DFT results

At the r²SCAN with HSE06 band edges level, barium tetragermanate-type BaSi4O9 in P321, #150 (remark: only lower bounds) shows a n type limit below conduction band of 0.83 eV.